| formula | symmetry | system | method | remark | result |
|---|---|---|---|---|---|
| Fe3Rh3V2 | #47 | - | DFT-r2SCAN | - | density 9.16 g/cm³ |
| Ga2PV5 | #140 | - | DFT-r2SCAN | - | density 6.71 g/cm³; energy above competing phases 55 meV/atom; cohesive energy 4.52 eV/atom; states at Fermi level 0.55 per eV per atom |
| PtSc6Cl10 | P-1 | no spin | r²SCAN+rVV10 | - | density 3.43 g/cm³; cohesive energy 4.78 eV/atom |
| Ge8H24N6NiO4 | #2 | - | rVV10 | - | density 2.566 g/cm³; mean distance to the nearest neighbour 1.398 Å; lattice constant a 6.366 Å; lattice constant b 8.872 Å; lattice constant c 10.08 Å; mean distance from the Ge site to its first shell of neighbours 1.545 Å |
| Mo3Pt2Rh | #51 | - | DFT-PBEsol | - | density 14.75 g/cm³; energy above competing phases -12 meV/atom; states at Fermi level 0.52 per eV per atom |
| 34.2Y2O3-43SiO2-22.8ZrO2 glass (mol%) | - | - | r²SCAN+rVV10 | a learned potential made the glass | density 4.453 g/cm³; Young's modulus 102.042 GPa; mean coordination of the cations 5.750; mean bond length 2.132 Å; formation energy -3.549 eV/atom |
| PtY3 | #62 | - | DFT-r2SCAN | elastically unstable | density 6.84 g/cm³ |
| non-crystalline Fe63P18Si14B5 | - | - | DFT-r2SCAN | a learned potential made the glass | density 6.49 g/cm³ |
| SrZnS2 | Cmc21 | - | DFT-r2SCAN | - | density 3.80 g/cm³; energy above competing phases 41 meV/atom; cohesive energy 3.98 eV/atom |
| RbTlGa2Te3 | C2/m | - | r²SCAN+rVV10 | - | density 5.66 g/cm³; energy above competing phases 14 meV/atom; cohesive energy 3.00 eV/atom |
| AuSc2Tc | #225 | - | DFT-r2SCAN | - | density 9.02 g/cm³; energy above competing phases 63 meV/atom; cohesive energy 4.98 eV/atom; states at Fermi level 0.31 per eV per atom |
| P10Se77S13 glass | - | - | r²SCAN+rVV10 | a learned potential made the glass | density 3.71 g/cm³ |
| Ag7LiO28P8 | #5 | - | DFT-r2SCAN | - | density 4.43 g/cm³; energy above competing phases 23 meV/atom; cohesive energy 4.55 eV/atom |
| Sb25As14Ge12S29.9Te19.1 glass | - | - | a learned potential | - | density 4.654 g/cm³; number density 33.523 atoms/nm³; mean coordination 2.767 |
| 56.2HfO2-35.7SiO2-8.1La2O3 glass (mol%) | - | - | r²SCAN+rVV10 | a learned potential made the glass | density 6.631 g/cm³; Young's modulus 107.098 GPa; mean coordination of the cations 5.649; mean bond length 2.069 Å; formation energy -3.489 eV/atom |
| CuLi2O4V | #74 | - | r²SCAN+U | - | density 4.41 g/cm³; energy above competing phases 137 meV/atom |